ordered Cd0.4Zn0.6O [#44] was studied in HSE (remark: doubtful: it includes the strain energy of another functional's geometry), where its energy of formation equals -1.30 eV per atom. Within AM05, As2Mg2O8Sr [#147] is found to have an energy of formation of -2.04 eV per atom. Ca2MgO3 [#164] was studied in r²SCAN, where its energy of formation equals -3.06 eV per atom. Ni5Al3 [Cmmm] was studied in SevenNet-0 (machine-learned potential), where its energy of formation equals -0.59 eV per atom. Within r2SCAN+U, FeTaO4 [Pbcn] is found to have an energy of formation of -2.58 eV per atom. ordered TiPdCuIn0.5Al0.5 [#115] was studied in PET-OMat-S (machine-learned potential), where its energy of formation equals -0.46 eV per atom. Within r2SCAN+U, CrF6SrTl [#74] is found to have an energy of formation of -3.20 eV per atom. Within r²SCAN, the random-alloy phase of MgSi0.125Ge0.875As2 [#122] is found to have an energy of formation of -0.37 eV per atom. Within r2SCAN+U+rVV10, K4MnRu4(CO3)8·8H2O [#2] is found to have an energy of formation of -1.41 eV per atom. BiO6OsTi [#4] was studied in HSE, where its energy of formation equals -1.70 eV per atom. Within GGA-PBEsol, Fe2NScW [#123] is found to have an energy of formation of -0.21 eV per atom. Within r²SCAN, S2Se4Sn3 [#164] (remark: doubtful: it includes the strain energy of another functional's geometry) is found to have an energy of formation of -0.44 eV per atom. Within r²SCAN, Ag2Ba5Mg [#140] is found to have an energy of formation of -0.15 eV per atom. Within WC, Ca3PbSe4 [#139] (remark: doubtful: it includes the strain energy of another functional's geometry) is found to have an energy of formation of -1.76 eV per atom. Within r²SCAN, AgCaO12P3Ti [#161] is found to have an energy of formation of -2.35 eV per atom. As3CsMg2Zn2 [#47] was studied in PET-MAD-S 1.6 (machine-learned potential), where its energy of formation equals -0.64 eV per atom. Within r²SCAN, Ge2TaNbS4 [P-6m2] is found to have an energy of formation of -0.79 eV per atom. BeHgS3Zn [#44] was studied in DFT-LDA (remark: doubtful: it includes the strain energy of another functional's geometry), where its energy of formation equals -0.71 eV per atom. BaInGa2Ge [Imm2] was studied in r²SCAN, where its energy of formation equals -0.43 eV per atom. GeN32Sc35 [#123] was studied in r²SCAN, where its energy of formation equals -2.08 eV per atom. Within r²SCAN, Ag3Cr2Se6Ti [#12] is found to have an energy of formation of -0.64 eV per atom. N4Si2Sn [#11] was studied in WC (remark: doubtful: it includes the strain energy of another functional's geometry), where its energy of formation equals -0.63 eV per atom. Within PET-OMat-S+D3(BJ) (machine-learned potential), Au2CuAgIn4Te8 [Amm2] is found to have an energy of formation of -0.17 eV per atom. GaI6Rb2Sc [#148] was studied in r2SCAN+rVV10, where its energy of formation equals -1.31 eV per atom.